Computed values

r2SCAN+rVV10 predicts that non-crystalline Si₀.₄₉Al₀.₂₂B₀.₂₁Zn₀.₀₈O₁.₇ (remark: a learned potential made the glass) has a harmonic cV at 500 K of 0.968 J/(g K) and a harmonic cV at 600 K of 1.03 J/(g K).
DFT (r2SCAN) predicts that rhombohedral Ag₃Pd₃Se₈ (R-3m, rhombohedral) has a resistivity–mean free path product along the worst axis of 26.7 ×10⁻¹⁶ Ω m².
DFT (r2SCAN) predicts that monoclinic Cs₂Li₂HfS₄ (C2/m, monoclinic) has a density of states effective mass for electrons of 1.8 m_e, a NC (300 K) of 6.2e+19 cm^-3, a gap to the next-higher conduction band of 1.45 eV, a hole mass of 1.1 m_e, a mh* (DOS) of 2.5 m_e and a Nv at 300 K of 9.8e+19 cm^-3.
r2SCAN+rVV10 gives amorphous B44N41H8C7 at 2.928 g/cm³ (remark: a learned potential made the glass; the glass is under strong stress) a harmonic cV at 100 K of 0.0997 J/(g K), a harmonic cV at 150 K of 0.249 J/(g K), a harmonic cV at 200 K of 0.431 J/(g K), a harmonic cV at 250 K of 0.622 J/(g K), a harmonic cV at 300 K of 0.805 J/(g K) and a harmonic cV at 400 K of 1.12 J/(g K).
r2SCAN+rVV10 predicts that K2PtSe2 (Immm) has an elastic stiffness C11 of 116 GPa, an elastic stiffness C12 of 27.5 GPa, an elastic stiffness C13 of 15.5 GPa, an elastic stiffness C22 of 54.9 GPa, an elastic stiffness C23 of 16.7 GPa and an elastic stiffness C33 of 56.1 GPa.
HSE06+D3 gives monoclinic Bi₂Sb₂Se₃Te₃ (P2/m, monoclinic) a calculated minimum vertical band gap of 0.328 eV.
r2SCAN+rVV10 predicts that C13H18N2O4 (Cc) has an average Bader volume of C of 10.2 Å^3, an average Bader volume of H of 4.8 Å^3, an average Bader volume of O of 18.3 Å^3 and an average Bader volume of N of 14.9 Å^3.
PBEsol+DMFT at 600 K, paramagnetic gives epsilon-diiron nitride (P-31m, trigonal) a correlation-induced mass enhancement calculated with DMFT of 4.24, a coefficient of the T-linear electronic heat capacity per formula unit in DMFT of 55.2 mJ/(mol K²), an equal-time local moment from DMFT of 2.46 Bohr magnetons, a long-lived local magnetic moment (DMFT) of 1.81 Bohr magnetons and a paramagnetic DMFT band gap of 0.0 eV.
DFT (r2SCAN) predicts that tetragonal Hf₂Ru₃In (P4/mmm, tetragonal) has a CIELAB lightness L* of 74, a CIELAB a* of -2, a b* value of -1 and a C* value in CIELAB color space of 2.
DFT (r2SCAN) gives TaNbSi2N6 (C2/c) a calculated E_gap of 1.53 eV.
DFT (r2SCAN) predicts that hexagonal CaRh₆SiSb₃ (P-6m2, hexagonal) has a reflectivity at 450 nm of 53 %, a reflectivity at 550 nm of 49 %, a reflectivity at 633 nm of 50 % and a reflectivity at 650 nm of 51 %.
r2SCAN with spin–orbit coupling predicts that tetragonal HfMnRu₂ (P4/mmm, tetragonal) has a spin-only saturation magnetization μ₀M_s of 0.66 T.